With rigid-ion Morse (force field), we obtain for tetragonal O6Sr2TiZr (space group No. 87) a unit cell volume (20 atoms) of 262.0 Å³ and a volume per atom of 13.10 Å³.